HfBi4 (P4/mcc) was studied in r2SCAN+rVV10, where its mass per unit volume equals 11.1 g/cm³.

BaAu2SnS4(010) surface (C2221) (Ba termination above 2 S, from the bulk band edges) was studied in r2SCAN+rVV10, where its surface EA equals 2.36 eV.

Within r2SCAN meta-GGA, Ca3Y2ScSe6 (C2/m) is found to have a CIELAB lightness L* of 35, a color coordinate a* of 21, a CIELAB yellow-blue coordinate b* of -5 and a CIELAB chroma of 21.

VCr (Imma) was studied in r2SCAN meta-GGA, where its ρλ along the worst axis equals 10.9 ×10⁻¹⁶ Ω m².

Bi2O3 (P21/c) was studied in r2SCAN meta-GGA, where its energy above the convex hull equals 10 meV atom⁻¹, its cohesive energy Ec equals 3.89 eV per atom, its mass per unit volume equals 9.17 g/cm³ and its heat of formation with spin-orbit effects included equals -1.106 eV per atom. Measurements on Bi2O3 (bismite, P21/c) find a density of 9 g/cm³. Measurements on Bi2O3 (monoclinic, P21/c) find a cohesive energy of 3.573 eV per atom (0 K). Measurements on Bi2O3 (α, P21/c) find a formation enthalpy of -571 kJ/mol (298 K).

Cs2Ca2US6 (C2/m) was studied in r2SCAN+rVV10, where its calculated SOC-corrected minimum direct gap equals 1.20 eV.

TlCuRhBr6 (C2) was studied in r2SCAN+rVV10 shifted to the HSE06 gap, where its refractive index in the long-wavelength limit equals 2.53, its ion-clamped dielectric constant equals 6.41, its real refractive index (589 nm) equals 2.30, its birefringence in the long-wavelength limit equals 0.178, its Δn at 589 nm equals 0.542 and its lowest photon energy with direct absorption coefficient α_dir ≥ 1 μm⁻¹ equals 1.45 eV.

C2H8CoMoN2O4 (P21/c) was studied in r2SCAN+rVV10, where its exfoliation energy normalised by in-plane area equals 14.6 meV/Å², its E_exf per atom equals 14 meV atom⁻¹, its monolayer E_vac − E_VBM equals 4.07 eV and its χ (monolayer) equals 2.50 eV.

Fr2NiI5 (I4mm) was studied in r2SCAN+U+rVV10, where its ⟨μ_spin(Ni)⟩ including induced moments equals 1 Bohr magnetons.

RbFeO2 (Pna21) was studied in the RPA on the spins' coupling (on r2SCAN+U's orbitals), where its E_AFM − EFM (RPA) equals -332 meV per magnetic atom and its RPA superexchange coupling across one anion equals -82.9 meV.

YNi2B2C (I4/mmm) was studied in r2SCAN meta-GGA, where its a-axis CTE at 300 K equals 11.7 10⁻⁶/K, its linear thermal expansion coefficient αb at 300 K equals 11.7 10⁻⁶/K and its coefficient of thermal expansion (CTE) in the c direction at 300 K equals -0.1 10⁻⁶/K.

As4SnS8 (F-43m) (at 4.5 GPa) was studied in DFT (PBEsol), where its hole effective mass (harmonic mean over directions) equals 0.641 m₀ and its median energy of optical transitions equals 3.547 eV.

UAm2N4 (Pbam) was studied in r2SCAN meta-GGA, where its 6d-projected electron count per U site in the occupied bands equals 1.9, its band center ε_6d − EF of occupied U states equals -3.61 eV, its 5f-projected electron count per U site in the occupied bands equals 2.6, its band center ε_5f − EF of occupied U states equals -2.02 eV, its 6d-projected electron count per Am site in the occupied bands equals 1.4 and its band center ε_6d − EF of occupied Am states equals -3.09 eV.

CaSc4Al5 (P4/mmm) was studied in r2SCAN meta-GGA, where its 3d-projected electron count per Sc site in the occupied bands equals 2.0, its band center ε_3d − EF of occupied Sc states equals -1.86 eV, its 3p-projected electron count per Al site in the occupied bands equals 2.5 and its band center ε_3p − EF of occupied Al states equals -2.48 eV.

Within r2SCAN meta-GGA, TlBa3IrO6 (R-3c) is found to have an O-site Vzz of -8.06 ×10²¹ V/m², an EFG asymmetry parameter η at the O site of 0.63, an O quadrupolar coupling magnitude of 4.99 MHz and a maximum oxygen nuclear quadrupole resonance (NQR) frequency of 1.40 MHz.

Within r2SCAN+rVV10, RbCuSe (P63/mmc) is found to have a magnetic moment per atom of 0.00 μB/atom.

Within r2SCAN meta-GGA, Ba4AlNbO8 (Cmmm) is found to have a mass per unit volume of 6.18 g/cm³, an energy above the convex hull of competing phases of 20 meV atom⁻¹ and a cohesive energy Ec of 6.05 eV per atom.

Within r2SCAN+rVV10, Cr3VTe8 (P-1) is found to have a saturation magnetization of 0.32 T and a spin polarization at the Fermi level of 27 %.

TiTaW2 (F-43m) was studied in r2SCAN meta-GGA, where its 3d-projected electron count per Ti site in the occupied bands equals 2.9, its band center ε_3d − EF of occupied Ti states equals -1.45 eV, its 5d-projected electron count per Ta site in the occupied bands equals 4.1, its band center ε_5d − EF of occupied Ta states equals -1.98 eV, its 5d-projected electron count per W site in the occupied bands equals 5.0 and its band center ε_5d − EF of occupied W states equals -2.19 eV.

Within r2SCAN meta-GGA, Heusler Ru2MnSn(110) surface (Ru2MnSn termination above Ru2MnSn) is found to have an on-site magnetic moment μ of the outermost Mn atoms of 3.89 Bohr magnetons.

amorphous Hf–Si–Ta–O (19.1 at.% Hf, 11.2 at.% Si, 2.6 at.% Ta and 67.1 at.% O) was studied in r2SCAN+rVV10 (remark: a learned potential made the glass), where its mass density ρm equals 6.612 g/cm³, its tensile modulus equals 105.088 GPa, its ⟨CN_cation⟩ equals 5.390, its mean bond length equals 1.971 Å and its formation energy per atom equals -3.368 eV per atom.

Within r2SCAN meta-GGA, PdCu3Al2 (C2/m) is found to have a hyperbolic bandwidth of 0.00 eV and an absorptive part ε2 of the interband dielectric function averaged from 800 to 2500 nm of 32.

Within r2SCAN meta-GGA, Pd3Au2In3 (P63/mcm) is found to have a calculated E_gap with SO coupling of 0.00 eV.

Within r2SCAN meta-GGA, Rb3Li2RhF9 (P-3m1) is found to have a mean atomic volume of 14.9 Å³/atom.